{"formula": "IrSb₂", "sg": "P2₁/c, monoclinic", "case": "electron carriers", "xc": "r2SCAN + SOC", "remark": "The undoped crystal's own electrons and holes change the coefficient by 10 μV/K or more up to 10¹⁸ per cm³ at 600 K and up to 10²⁰ at 900 K, and the second set's often at heavier doping and lower temperature too. Those values, of which some even have their sign reversed, hang on the gap, and on giving electrons and holes the same relaxation time. HSE06 gives these bands a gap of 0.81 eV", "Seebeck coefficient at 900 K (doping 1e+18 per cm³) [μV/K]": 91, "Seebeck coefficient at 900 K (doping 1e+19 per cm³) [μV/K]": -138, "Seebeck coefficient at 900 K (doping 1e+20 per cm³) [μV/K]": -345, "Seebeck coefficient at 900 K (doping 1e+21 per cm³) [μV/K]": -164}
{"formula": "Co2VTe3", "sg": "P21/m", "xc": "r2SCAN+rVV10", "computed band gap [eV]": 0.00}
{"formula": "F₈Li₂VYb", "sg": "I4̄, tetragonal", "xc": "r2SCAN+U shifted to the HSE06 gap", "onset of direct absorption at 1 per μm [eV]": 4.21, "computed onset above band gap [eV]": 0.02, "onset of direct absorption at 10 per μm [eV]": 4.21, "direct absorption at 589 nm [per μm]": 0.00, "efficiency of an ideal solar cell 0.5 μm thick by direct absorption [%]": 0.0}
{"formula": "Al₂O₉Se₃", "sg": "P6₃/m, hexagonal", "xc": "r2SCAN", "remark": "without LO-TO splitting", "highest zone-center phonon [cm⁻¹]": 987}
{"formula": "S₃TeZr₄", "sg": "Pmm2, orthorhombic", "xc": "r2SCAN", "remark": "doubtful: the cell and its end members may not have kept one structure", "energy of mixing from ZrTe and ZrS in the Pnma structure [meV/atom]": 86.51}
{"formula": "Mg₄NiZn₃", "sg": "P4/mmm, tetragonal", "xc": "r2SCAN", "volume [Å³ per atom]": 16.3}
{"formula": "CuLa₂Sc", "sg": "P4mm, tetragonal", "xc": "N12", "resistivity times mean free path, ρλ (along c) [10⁻¹⁶ Ω m²]": 18.39}
{"formula": "C₁₂H₁₂F₄I₂N₂", "sg": "P1̄, triclinic", "xc": "r2SCAN+rVV10", "energy above hull [meV/atom]": 366, "cohesive energy [eV/atom]": 4.52, "density [g/cm³]": 2.33, "formation energy with spin-orbit coupling [eV/atom]": -0.250}
{"formula": "CuF₆Ti", "sg": "C2/c, monoclinic", "xc": "r2SCAN+U", "quadrupole coupling size (Ti) [MHz]": 22.6, "highest NQR line (Ti) [MHz]": 4.79}
{"formula": "Ga₅HO₈", "sg": "P6₃mc, hexagonal", "case": "evaluated at temperature T = 300 K", "xc": "r2SCAN", "frequency below which heat is carried in 100 nm grains (50%) [cm-1]": 85, "frequency below which heat is carried in 100 nm grains (90%) [cm-1]": 213}
{"formula": "TiTaAlC", "sg": "P-3m1", "xc": "r2SCAN", "interband ε2 (3 eV)": 16, "interband ε2 (5 eV)": 12}
{"formula": "Sc5Zr4N10", "sg": "C2/m", "xc": "r2SCAN", "reflectance (450 nm) [%]": 33, "reflectance (550 nm) [%]": 30, "reflectance (633 nm) [%]": 25, "reflectance (650 nm) [%]": 24}